Calculated properties

Task: estimate the HSE06 hybrid DFT result for CuSbS3 (R-3).
Answer: calculated layer band gap 1.23 eV

Q: What does r2SCAN meta-GGA give for ZnGa2SiO6 (Aem2)?
A: The energy of formation is -2.3 eV per atom.

Q: What does r²SCAN+rVV10 give for the 121Sb Mössbauer spectrum of MnSb4 (C2/m)?
A: The mean isomer shift against InSb is -1.61 mm/s.

Q: What does r²SCAN+rVV10 give for CsSn2Bi2 (I4/mmm)?
A: The volume is 39 Å³ per atom.

Q: What does r²SCAN and r²SCAN+rVV10 give for In2Se5 (Cc) (remark: signs depend on the cell's orientation)?
A: The Pockels coefficient (r42) is -0.52 pm/V, the Pockels coefficient (r13) is 0.49 pm/V, the Pockels coefficient (r33) is 0.26 pm/V and the Pockels coefficient (r51) is 0.12 pm/V.

Task: estimate the r2SCAN meta-GGA result for perovskite LaPdO3.
Answer: field gradient Vzz (La) -9.87 ×10²¹ V/m², field gradient's asymmetry (La) 0.24, quadrupole coupling size (La) 49.1 MHz and highest NQR line (La) 10.5 MHz

Task: estimate the r2SCAN meta-GGA result for rhombohedral SmOF (T = 600 K).
Answer: median free path (heat carriers) 12 nm, median speed (heat carriers) 2.9 km/s and median lifetime (heat carriers) 4.2 ps

Task: estimate the r2SCAN meta-GGA result for Mg2Ni3Si2 (Pmma).
Answer: energy of formation -0.4 eV per atom

Task: estimate the r²SCAN+U result for KBaGdMo3O12 (C2).
Answer: volume 15 Å³ per atom

Q: What does HSE06 hybrid DFT give for a niobium-on-zirconium substitution in amorphous O63.64Zr18.18Al18.18 (remark: this method failed its lab check; a learned potential made the glass)?
A: The standard deviation over sites of the transition level above valence band (+1/0) is 0.22 eV and the standard deviation over sites of the transition level above valence band (0/-1) is 0.28 eV.

Task: estimate the r2SCAN meta-GGA result for FePt2Sn4 (R-3m).
Answer: sizes of spin moments (with spin-orbit coupling, Fe) 2.85 μB

Task: estimate the GW (G0W0 from r²SCAN) result for In2V2O7 (Cm).
Answer: distance between the two spins' valence tops 3.25 eV, distance between the two spins' conduction bottoms 0.46 eV, quasiparticle weight at valence top 0.65 and quasiparticle weight at conduction bottom 0.66